First-principles data

SrAgCu₂(112̄0) surface (R3m), t_film = 6.4 Å
functional: DFT-r2SCAN
avg. NN distance r_NN: 2.653 Å
extent of the slab's atomic coordinates along the surface normal: 4.479 Å
smallest interatomic separation: 2.431 Å

FeNbN (P4/nmm)
functional: DFT-r2SCAN
imaginary part of the interband dielectric function at 3 eV: 16
imaginary part of the interband dielectric function at 5 eV: 9.6

K₂ZrI₄Br₂ (I4/m)
functional: DFT-PBEsol
hole effective mass (harmonic mean over directions): 0.619 mₑ

RbBa₄Sb₃O (I4/mcm)
functional: r2SCAN + spin-orbit coupling
remark: The undoped crystal's own electrons and holes change the coefficient by 10 μV/K or more up to 10¹⁸ per cm³ at 900 K, and the second set's often at heavier doping and lower temperature too. Those values hang on the gap, and on giving electrons and holes the same relaxation time. r2SCAN usually makes a gap too narrow. HSE06 gives these bands a gap of 1.51 eV
intrinsic conductivity per unit relaxation time (σ/τ) at T = 600 K: 0.00026 ×10¹⁸ per Ω m s
intrinsic conductivity per unit relaxation time (σ/τ) at T = 900 K: 0.017 ×10¹⁸ per Ω m s

C14H14Au2Cl2FeO2 (P-1)
functional: r2SCAN+rVV10
energy above the hull (EAH): 284 meV per atom
E_coh: 4.71 eV atom⁻¹
crystallographic density D_x: 3.20 g/cm3
formation energy E_f calculated with spin–orbit coupling (SOC): -0.095 eV atom⁻¹

La2Ni3AuSb4 (P-4m2)
functional: DFT-r2SCAN
abs. cross section per particle volume (small sphere in water, 400–700 nm): 16 μm²/μm³
abs. cross section per particle volume (small sphere in water, 700–1350 nm): 6.1 μm²/μm³

Co₅In (Cmmm)
functional: DFT-r2SCAN
L* value: 82
CIE 1976 a* coordinate: 2
b*: 10
CIE 1976 a,b chroma: 11

CsAgO(110) surface (I4/mmm), 2 Cs termination above AgO₂, from the bulk band edges
functional: r2SCAN+rVV10
CBM depth below vacuum: 1.24 eV

ilmenite-type ZnSnO3 (R-3)
functional: DFT-PBEsol
remark: without LO-TO splitting
top zone-centre optical mode: 606 cm-1

NiAgIn4 (P4/mmm), at 6 GPa
functional: DFT-HSE06
computed VBM–CBM gap: 0.00 eV

KAuI4 (P21/c), neutral H interstitial, 24-atom cell
functional: DFT-r2SCAN
largest atomic shift in the host crystal: 0.554 Å

RbMoO₃(IO₃) (Pna2₁), Cl at the O position, 4a position, fractional coordinates 0.07, 0.16, 0.56, equilibrated with the crystal's decomposition phases
functional: r2SCAN with HSE06 band edges
remark: further charges may be stable
defect formation energy E^f for a mid-gap Fermi level: 1.65 eV